Simulation summary

r²SCAN+U run on Fe₂CdF₆ (P4₂/mnm, tetragonal) finished: cell volume V (18 atoms) = 237.6 Å³